DFT results

1. Ga$_{3}$In$_{3}$SbAs$_{5}$ in No. 25: HSE06 computed smallest valence-to-conduction band gap at the same k-point 0.350 eV, harmonic mean of the directional hole effective masses 0.075 m_e
2. Zn$_{2}$Hg$_{2}$SeTe$_{3}$ in No. 6, Cl-on-Se substitution (ClSe) (site 1 of 2), 1 in 4: r²SCAN+D3(BJ) (remark: doubtful) substitution energy 0.12 eV
3. Pt$_{2}$Ge$_{3}$ in No. 194: r²SCAN Pt–Ge nearest-neighbor distance 2.51 Å
4. LuOH in No. 166: PBEsol crystal density 9.212 g/cm3, nearest-neighbor distance averaged over all atoms 2.182 Å, lattice parameter along the a axis 3.658 Å, c-axis length 17.92 Å, average distance from the Lu site to its 8 nearest neighbors 2.247 Å
5. InVO$_{8}$Se$_{2}$ in No. 6: r²SCAN effective mass of electrons 3.60 m_e
6. Pd2Au3In in Fddd: r²SCAN abs. cross section per particle volume (small sphere in water, 400–700 nm) 26 μm²/μm³, abs. cross section per particle volume (small sphere in water, 700–1350 nm) 4.6 μm²/μm³
7. ZnSiN$_{2}$ (zinc silicon nitride) in No. 26, Ag interstitial (Ag$_{\mathrm{i}}$): the study of a defect (r²SCAN, against HSE06's band edges, with one trapped carrier's self-interaction removed) energy of formation of the defect with the Fermi energy at the gap centre, in the growth limit that favours it 6.76 eV, mid-gap formation enthalpy ΔH$_{f}$ of the Ag interstitial (Δμ_Ag = 0 relative to the element) 6.57 eV
8. PtNb in No. 10, +1.12% shear strain between [001] and [010]: SevenNet-0 (machine-learned potential) E$_{strained}$ − E$_{unstrained}$ 0.323 meV atom⁻¹, τ 0.552 GPa